GaCrF6 in #148 was studied in HSE06, where its calculated bandgap equals 5.31 eV. Within r²SCAN+rVV10, LaPtNiSi in #160 (in the unit cell of LaPtNiAl) is found to have a near-Fermi-level density of states (DOS, window half-width ≈ 0.2 eV) of 0.446 states/eV per atom and a Fermi-surface average of vF of 6.058 10⁵ m/s. C21H28Cl6O3 in #1 was studied in r²SCAN+rVV10, where its hole effective mass along [100] equals 10 m_0. AgCrSnS4 in #74 (temperature: 300 K) was studied in r2SCAN, where its lattice thermal conductivity equals 3.9 W/mK, its isotopically pure lattice thermal conductivity equals 3.9 W/mK, its lattice thermal conductivity κL for 100 nm grains equals 2.2 W/mK, its lattice thermal diffusivity αL equals 2.1 mm²/s, its isochoric volumetric heat capacity equals 1.82 MJ/(m³ K) and its heat-capacity-weighted mean anharmonic linewidth relative to frequency (%) equals 1.6. AgCoO2 in #194 was studied in r²SCAN+U, where its energy above the convex hull equals 0.0 meV/atom and its ρ equals 7.57 g/cm³. Within r2SCAN, Y2NiPd in P21/m is found to have a modulus of elasticity in shear of 24.4 GPa, an elastic modulus (E) of 66.6 GPa, a Poisson's ratio ν of 0.37, a ρ of 6.73 g/cm³, a bulk modulus under hydrostatic loading of 81.6 GPa and a universal elastic anisotropy (AU) of 1.3. Within PBEsol, Cl_S in CdIn2S2Se2 in #5 (1 out of 10) is found to have a ΔE_sub of 0.45 eV. KTaO3/NaTaxSb1−xO3 (x = 0.75) on a (001) SrTiO3 substrate was studied in a dielectric-dependent hybrid+SOC (remark: this method failed a lab check: barrier for electrons), where its conduction-band offset (NaTa0.75Sb0.25O3 minus KTaO3) equals 0.620 eV. Within r2SCAN, LaPtGaSi in #63 is found to have a n(La 5d) per atom summed over filled states of 2.1, a La 5d-band center vs. EF (occupied states) of -2.44 eV, a n(La 4f) per atom summed over filled states of 0.2, a La 4f-band center vs. EF (occupied states) of -1.92 eV, a n(Pt 5d) per atom summed over filled states of 8.9 and a Pt 5d-band center vs. EF (occupied states) of -4.32 eV. Within PBEsol, NaSrLaF6 in P3 is found to have a polycrystalline shear modulus in the Voigt-Reuss-Hill approximation of 35.85 GPa, a Hill Young's modulus EH of 91.76 GPa, an elastic constant C11 of 106.1 GPa and an elastic constant C12 of 43.52 GPa. Fluorine interstitial migration in rhombohedral LaAlO3 (-1 charge state) was studied in r2SCAN, where its migration barrier in all three dimensions equals 0.78 eV. Within r2SCAN, Tl3RuBr2F6 in #12 is found to have a density of states at the Fermi level of 0.20 per eV per atom.